Sc2SnO2 (I4/mmm, tetragonal) by r2SCAN -> excess of occupied over unoccupied states in the immediate vicinity of E_F 11 %, min(DOS just below E_F, DOS just above E_F) 0.16 per eV per atom